Computed values

| compound | space group | case | method | remark | result |
|---|---|---|---|---|---|
| NaAlTe2 | I4/mcm | (110) surface, ending in half a plane of Na over Te | r2SCAN+rVV10 | - | change in distance of the outermost Na atoms from the slab midplane on relaxation -0.62 Å |
| La2CoIr3Si4 | #115 | - | r2SCAN | - | bulk modulus B 141 GPa |
| Ga(HF2)F2 | #14 | - | r2SCAN+rVV10 | - | net magnetization 0.0 μB/atom |
| Na3ReO4 | I-42m | - | MACE-MPA-0 (machine-learned potential) | without LO-TO splitting | highest optical phonon frequency at Γ 816 cm-1 |